Simulation summary

Formula & Symmetry & System & Functional & Result \\
\hline
alpha-Al2O3 & R-3c & Zr on Al's site & r2SCAN & transition level above valence band (+1/0) 5.41 eV; transition level above valence band (0/-1) 6.57 eV \\
Ga2MgS2Se2 & R-3m & Zn at the Ga position (ZnGa) & HSE06 & transition level above valence band (+1/-1) 0.74 eV; transition level below conduction band (+1/-1) 1.64 eV \\